Simulation summary

DFT-r2SCAN run on Ru2TiSi in P4/mmm, no. 123 finished: unscreened Drude ħω_p = 1.48 eV, minimum unscreened plasma energy over polarizations = 1.42 eV, energy of the lowest-lying plasmon = 19.58 eV, onset of interband transitions = 0.47 eV, solar energy absorption of an opaque layer = 47 %, T_vis of a 10 nm film = 16 %
DFT-r2SCAN run on Y2IrPd3Ge4 in P4mm, no. 99 finished: unscreened Drude ħω_p = 4.49 eV, minimum unscreened plasma energy over polarizations = 2.69 eV, energy of the lowest-lying plasmon = 15.84 eV, Q_LSP (−ε′/ε″) at 633 nm = 0.59, solar energy absorption of an opaque layer = 40 %, T_vis of a 10 nm film = 44 %
DFT-r2SCAN run on Ir2Ga in C2/m finished: unscreened Drude ħω_p = 4.93 eV, minimum unscreened plasma energy over polarizations = 3.80 eV, Q_LSP (−ε′/ε″) at 633 nm = 0.04, solar energy absorption of an opaque layer = 38 %, T_vis of a 10 nm film = 17 %, energy width ΔE of the hyperbolic window = 0.00 eV
DFT-r2SCAN run on LaRhAl5 in P4/mmm, no. 123 finished: unscreened Drude ħω_p = 4.79 eV, minimum unscreened plasma energy over polarizations = 3.34 eV, energy of the lowest-lying plasmon = 15.02 eV, Q_LSP (−ε′/ε″) at 633 nm = 0.01, solar energy absorption of an opaque layer = 43 %, T_vis of a 10 nm film = 25 %
DFT-r2SCAN run on FePdPtAg in P4mm finished: unscreened Drude ħω_p = 6.08 eV, minimum unscreened plasma energy over polarizations = 5.96 eV, Q_LSP (−ε′/ε″) at 633 nm = 0.23, solar energy absorption of an opaque layer = 35 %, T_vis of a 10 nm film = 20 %, energy width ΔE of the hyperbolic window = 0.00 eV
DFT-r2SCAN run on Ti2VMo in Fm-3m, no. 225 finished: unscreened Drude ħω_p = 5.29 eV, energy of the lowest-lying plasmon = 9.94 eV, solar energy absorption of an opaque layer = 39 %, T_vis of a 10 nm film = 22 %, avg. Im ε_inter for λ from 800 to 2500 nm = 37
DFT-r2SCAN run on YPtSn2 in P4/nmm, no. 129 finished: unscreened Drude ħω_p = 4.74 eV, minimum unscreened plasma energy over polarizations = 1.03 eV, energy of the lowest-lying plasmon = 13.40 eV, solar energy absorption of an opaque layer = 43 %, T_vis of a 10 nm film = 25 %, energy width ΔE of the hyperbolic window = 0.57 eV
DFT-r2SCAN run on LaZn5 in P6/mmm, no. 191 finished: unscreened Drude ħω_p = 4.32 eV, minimum unscreened plasma energy over polarizations = 3.97 eV, energy of the lowest-lying plasmon = 11.59 eV, Q_LSP (−ε′/ε″) at 633 nm = 0.03, solar energy absorption of an opaque layer = 37 %, T_vis of a 10 nm film = 14 %
DFT-r2SCAN run on Nb3AlN in Cmcm, no. 63 finished: unscreened Drude ħω_p = 3.89 eV, minimum unscreened plasma energy over polarizations = 3.16 eV, energy of the lowest-lying plasmon = 19.68 eV, solar energy absorption of an opaque layer = 42 %, T_vis of a 10 nm film = 18 %, energy width ΔE of the hyperbolic window = 0.00 eV
r2SCAN+rVV10 run on ScTe in P4/nmm finished: unscreened Drude ħω_p = 3.57 eV, minimum unscreened plasma energy over polarizations = 1.73 eV, energy of the lowest-lying plasmon = 16.82 eV, solar energy absorption of an opaque layer = 60 %, T_vis of a 10 nm film = 65 %, energy width ΔE of the hyperbolic window = 0.47 eV
DFT-r2SCAN run on Y4AgAl12 in Im-3m finished: unscreened Drude ħω_p = 3.58 eV, energy of the lowest-lying plasmon = 14.55 eV, Q_LSP (−ε′/ε″) at 633 nm = 0.08, solar energy absorption of an opaque layer = 36 %, T_vis of a 10 nm film = 16 %, avg. Im ε_inter for λ from 800 to 2500 nm = 44
DFT-r2SCAN run on YMg3Cu in Cmmm, no. 65 finished: unscreened Drude ħω_p = 3.87 eV, minimum unscreened plasma energy over polarizations = 2.90 eV, energy of the lowest-lying plasmon = 11.50 eV, Q_LSP (−ε′/ε″) at 633 nm = 0.89, solar energy absorption of an opaque layer = 31 %, T_vis of a 10 nm film = 31 %
DFT-r2SCAN run on Pt2CuGe in Cmcm finished: unscreened Drude ħω_p = 6.32 eV, minimum unscreened plasma energy over polarizations = 5.52 eV, energy of the lowest-lying plasmon = 14.67 eV, Q_LSP (−ε′/ε″) at 633 nm = 0.35, solar energy absorption of an opaque layer = 35 %, T_vis of a 10 nm film = 27 %
DFT-r2SCAN run on ZrAuSb2 in Amm2 finished: unscreened Drude ħω_p = 5.68 eV, minimum unscreened plasma energy over polarizations = 5.25 eV, energy of the lowest-lying plasmon = 16.15 eV, Q_LSP (−ε′/ε″) at 633 nm = 0.06, solar energy absorption of an opaque layer = 40 %, T_vis of a 10 nm film = 25 %
DFT-r2SCAN run on IrPd2In3 in Cmmm, no. 65 finished: unscreened Drude ħω_p = 5.24 eV, minimum unscreened plasma energy over polarizations = 4.82 eV, energy of the lowest-lying plasmon = 11.66 eV, Q_LSP (−ε′/ε″) at 633 nm = 0.18, solar energy absorption of an opaque layer = 38 %, T_vis of a 10 nm film = 43 %
DFT-r2SCAN run on HfTiZnAl in P4mm, no. 99 finished: unscreened Drude ħω_p = 3.90 eV, minimum unscreened plasma energy over polarizations = 2.89 eV, energy of the lowest-lying plasmon = 16.36 eV, Q_LSP (−ε′/ε″) at 633 nm = 0.00, solar energy absorption of an opaque layer = 41 %, T_vis of a 10 nm film = 24 %